DFT results

1. PbFCl-type lanthanum oxychloride: r²SCAN vib. free energy (50 K) 41 meV atom⁻¹, vib. free energy (100 K) 38 meV atom⁻¹, vib. free energy (200 K) 22 meV atom⁻¹, vib. free energy (298 K) -3 meV atom⁻¹, vib. free energy (600 K) -122 meV atom⁻¹, vib. free energy (1000 K) -338 meV atom⁻¹
2. K2Ta4O11 [R-3c, No. 167]: r²SCAN vib. free energy (50 K) 66 meV atom⁻¹, vib. free energy (100 K) 64 meV atom⁻¹, vib. free energy (200 K) 55 meV atom⁻¹, vib. free energy (298 K) 38 meV atom⁻¹, vib. free energy (600 K) -51 meV atom⁻¹, vib. free energy (1000 K) -224 meV atom⁻¹
3. BiZn2VO6 [P-1, No. 2]: r²SCAN vib. free energy (50 K) 62 meV atom⁻¹, vib. free energy (100 K) 60 meV atom⁻¹, vib. free energy (200 K) 48 meV atom⁻¹, vib. free energy (298 K) 28 meV atom⁻¹, vib. free energy (600 K) -70 meV atom⁻¹, vib. free energy (1000 K) -255 meV atom⁻¹
4. SrSO4 [P21/c]: r²SCAN vib. free energy (50 K) 88 meV atom⁻¹, vib. free energy (100 K) 86 meV atom⁻¹, vib. free energy (200 K) 75 meV atom⁻¹, vib. free energy (298 K) 58 meV atom⁻¹, vib. free energy (600 K) -26 meV atom⁻¹, vib. free energy (1000 K) -190 meV atom⁻¹
5. CuZn2AlTe4 [I-42m, No. 121]: r2SCAN+rVV10 vib. free energy (50 K) 26 meV atom⁻¹, vib. free energy (100 K) 20 meV atom⁻¹, vib. free energy (200 K) -4 meV atom⁻¹, vib. free energy (298 K) -39 meV atom⁻¹, vib. free energy (600 K) -190 meV atom⁻¹, vib. free energy (1000 K) -449 meV atom⁻¹
6. Ca2PbAlF9 [P-1]: r2SCAN+rVV10 vib. free energy (50 K) 52 meV atom⁻¹, vib. free energy (100 K) 50 meV atom⁻¹, vib. free energy (200 K) 38 meV atom⁻¹, vib. free energy (298 K) 18 meV atom⁻¹, vib. free energy (600 K) -84 meV atom⁻¹, vib. free energy (1000 K) -275 meV atom⁻¹
7. TmCrO4 [I4122]: r2SCAN+U vib. free energy (50 K) 70 meV atom⁻¹, vib. free energy (100 K) 68 meV atom⁻¹, vib. free energy (200 K) 58 meV atom⁻¹, vib. free energy (298 K) 41 meV atom⁻¹, vib. free energy (600 K) -48 meV atom⁻¹, vib. free energy (1000 K) -221 meV atom⁻¹
8. suolunite (Ca2Si2O5(OH)2·H2O): r²SCAN vib. free energy (50 K) 139 meV atom⁻¹, vib. free energy (100 K) 138 meV atom⁻¹, vib. free energy (200 K) 132 meV atom⁻¹, vib. free energy (298 K) 120 meV atom⁻¹, vib. free energy (600 K) 57 meV atom⁻¹, vib. free energy (1000 K) -73 meV atom⁻¹
9. Ba3MgGeN4 [Pnna, No. 52]: r²SCAN vib. free energy (50 K) 51 meV atom⁻¹, vib. free energy (100 K) 47 meV atom⁻¹, vib. free energy (200 K) 32 meV atom⁻¹, vib. free energy (298 K) 8 meV atom⁻¹, vib. free energy (600 K) -103 meV atom⁻¹, vib. free energy (1000 K) -309 meV atom⁻¹
10. NiGa2O4 [Imma]: r2SCAN+U vib. free energy (50 K) 71 meV atom⁻¹, vib. free energy (100 K) 70 meV atom⁻¹, vib. free energy (200 K) 63 meV atom⁻¹, vib. free energy (298 K) 50 meV atom⁻¹, vib. free energy (600 K) -27 meV atom⁻¹, vib. free energy (1000 K) -183 meV atom⁻¹
11. neodymium oxyhydride [P4/nmm, No. 129]: r²SCAN vib. free energy (50 K) 89 meV atom⁻¹, vib. free energy (100 K) 87 meV atom⁻¹, vib. free energy (200 K) 78 meV atom⁻¹, vib. free energy (298 K) 62 meV atom⁻¹, vib. free energy (600 K) -17 meV atom⁻¹, vib. free energy (1000 K) -173 meV atom⁻¹
12. MgTiIn2 [P4/mmm]: r²SCAN vib. free energy (50 K) 28 meV atom⁻¹, vib. free energy (100 K) 24 meV atom⁻¹, vib. free energy (200 K) 4 meV atom⁻¹, vib. free energy (298 K) -27 meV atom⁻¹, vib. free energy (600 K) -166 meV atom⁻¹, vib. free energy (1000 K) -410 meV atom⁻¹
13. orthorhombic scandium tungstate: r²SCAN vib. free energy (50 K) 71 meV atom⁻¹, vib. free energy (100 K) 68 meV atom⁻¹, vib. free energy (200 K) 56 meV atom⁻¹, vib. free energy (298 K) 36 meV atom⁻¹, vib. free energy (600 K) -61 meV atom⁻¹, vib. free energy (1000 K) -242 meV atom⁻¹
14. B19 TiAu martensite: r²SCAN vib. free energy (50 K) 25 meV atom⁻¹, vib. free energy (100 K) 20 meV atom⁻¹, vib. free energy (200 K) -2 meV atom⁻¹, vib. free energy (298 K) -36 meV atom⁻¹, vib. free energy (600 K) -184 meV atom⁻¹, vib. free energy (1000 K) -440 meV atom⁻¹
15. russellite BWO: r²SCAN vib. free energy (50 K) 60 meV atom⁻¹, vib. free energy (100 K) 57 meV atom⁻¹, vib. free energy (200 K) 44 meV atom⁻¹, vib. free energy (298 K) 23 meV atom⁻¹, vib. free energy (600 K) -79 meV atom⁻¹, vib. free energy (1000 K) -270 meV atom⁻¹
16. Zr3GeO8 [I-42m, No. 121]: r²SCAN vib. free energy (50 K) 73 meV atom⁻¹, vib. free energy (100 K) 72 meV atom⁻¹, vib. free energy (200 K) 65 meV atom⁻¹, vib. free energy (298 K) 51 meV atom⁻¹, vib. free energy (600 K) -27 meV atom⁻¹, vib. free energy (1000 K) -185 meV atom⁻¹
17. MnPdAs [P-62m, No. 189]: r²SCAN vib. free energy (50 K) 22 meV atom⁻¹, vib. free energy (100 K) 16 meV atom⁻¹, vib. free energy (200 K) -11 meV atom⁻¹, vib. free energy (298 K) -48 meV atom⁻¹, vib. free energy (600 K) -208 meV atom⁻¹, vib. free energy (1000 K) -479 meV atom⁻¹
18. cubic Laves phase NbCo2: r²SCAN vib. free energy (50 K) 36 meV atom⁻¹, vib. free energy (100 K) 34 meV atom⁻¹, vib. free energy (200 K) 19 meV atom⁻¹, vib. free energy (298 K) -7 meV atom⁻¹, vib. free energy (600 K) -127 meV atom⁻¹, vib. free energy (1000 K) -345 meV atom⁻¹
19. Mn3Pd5 [Cmmm, No. 65]: r²SCAN vib. free energy (50 K) 28 meV atom⁻¹, vib. free energy (100 K) 24 meV atom⁻¹, vib. free energy (200 K) 4 meV atom⁻¹, vib. free energy (298 K) -27 meV atom⁻¹, vib. free energy (600 K) -165 meV atom⁻¹, vib. free energy (1000 K) -409 meV atom⁻¹
20. Ba5Se4S [Immm]: r2SCAN+rVV10 vib. free energy (50 K) 18 meV atom⁻¹, vib. free energy (100 K) 11 meV atom⁻¹, vib. free energy (200 K) -17 meV atom⁻¹, vib. free energy (298 K) -57 meV atom⁻¹, vib. free energy (600 K) -225 meV atom⁻¹, vib. free energy (1000 K) -507 meV atom⁻¹
21. silver tellurate [C2/m, No. 12]: r²SCAN vib. free energy (50 K) 55 meV atom⁻¹, vib. free energy (100 K) 52 meV atom⁻¹, vib. free energy (200 K) 38 meV atom⁻¹, vib. free energy (298 K) 16 meV atom⁻¹, vib. free energy (600 K) -91 meV atom⁻¹, vib. free energy (1000 K) -288 meV atom⁻¹
22. Ba2Sr(BO3)2 [C2/m, No. 12]: r²SCAN vib. free energy (50 K) 79 meV atom⁻¹, vib. free energy (100 K) 77 meV atom⁻¹, vib. free energy (200 K) 64 meV atom⁻¹, vib. free energy (298 K) 45 meV atom⁻¹, vib. free energy (600 K) -50 meV atom⁻¹, vib. free energy (1000 K) -227 meV atom⁻¹
23. Ba3Ti2O7 [Fmm2]: r²SCAN vib. free energy (50 K) 55 meV atom⁻¹, vib. free energy (100 K) 53 meV atom⁻¹, vib. free energy (200 K) 41 meV atom⁻¹, vib. free energy (298 K) 22 meV atom⁻¹, vib. free energy (600 K) -78 meV atom⁻¹, vib. free energy (1000 K) -266 meV atom⁻¹
24. Mg3Ni5O8 [R-3m, No. 166]: r2SCAN+U vib. free energy (50 K) 65 meV atom⁻¹, vib. free energy (100 K) 65 meV atom⁻¹, vib. free energy (200 K) 59 meV atom⁻¹, vib. free energy (298 K) 45 meV atom⁻¹, vib. free energy (600 K) -33 meV atom⁻¹, vib. free energy (1000 K) -193 meV atom⁻¹